DFT results

α-ferric fluoride | harmonic phonons (r2SCAN+U, with PBEsol+U's Born charges) | lowest ω_opt(Γ) (r2SCAN+U, < 0 if imaginary): 110 cm-1 | highest Γ-point phonon frequency without LO-TO splitting (r2SCAN+U): 634 cm-1 | lowest phonon frequency at cell-doubling wave vectors (r2SCAN+U, negative if imaginary): 71 cm-1 | largest imaginary phonon frequency (r2SCAN+U, reported as negative, 0 if none): 0 cm-1 | upper limit of the r²SCAN+U phonon spectrum: 661 cm-1 | centroid of the r2SCAN+U phonon DOS: 294 cm-1